orthorhombic chromium trioxide (CrO3) [Ama2] / r2SCAN+U / unit cell volume 235.7 Å³ / number of atoms in the cell 16 / volume per atom 14.73 Å³
trigonal In3N2Sn2Ti [P3m1] / HSE06 / unit cell volume (Z = 1) 157.2 Å³
orthorhombic P2TaV [Imm2] / MACE-MPA-0 (machine-learned potential) / unit cell volume 115.1 Å³ / number of atoms in the cell 8
orthorhombic AlBa3BrS4 [Pnma] / r2SCAN+rVV10 / unit cell volume (Z = 4) 1007 Å³
monoclinic SbSe2 [C2/m] / r2SCAN+D3(BJ) / unit cell volume (24 atoms) 655.3 Å³ / volume per atom 27.31 Å³
Ti2NbVO8 [Pmmm] / SevenNet-0 (machine-learned potential) / unit cell volume (Z = 1) 133.7 Å³
Sc3YN [Pm-3m] / r²SCAN / unit cell volume (5 atoms) 100.7 Å³ / volume per atom 20.15 Å³
rhombohedral MgSr2Zn [R3m] / HSE06 / unit cell volume (hexagonal axes) 473.5 Å³ / number of formula units Z 3
Li7GaNb8O16 [P-3m1] / r²SCAN / unit cell volume (32 atoms) 320.3 Å³ / volume per atom 10.01 Å³
monoclinic AuCd2LaTe4 [P2/m] / PET-OMat-S (machine-learned potential) / unit cell volume (Z = 1) 243.6 Å³
orthorhombic yttrium borate (YBO3) [Pnma] / PBE / unit cell volume 219.0 Å³ / number of atoms in the cell 20
monoclinic C2ClFLa2N4 [Pm] / PET-MAD-S 1.6 (machine-learned potential) / unit cell volume 153.2 Å³ / number of formula units Z 1 / volume per atom 15.32 Å³
tetragonal LiNb2Se [P4/nmm] / r2SCAN+rVV10 / unit cell volume 128.7 Å³ / number of formula units Z 2
orthorhombic Cd2SSnTe2 [Imm2] / PET-MAD-S 1.6 (machine-learned potential) / unit cell volume (Z = 2) 322.8 Å³
cubic AlPt7 [Fm-3m] / HSE06 / unit cell volume (32 atoms) 477.8 Å³
orthorhombic AsGa3InPSb2 [Pmm2] / PET-MAD-S 1.6 (machine-learned potential) / unit cell volume 211.7 Å³ / number of formula units Z 1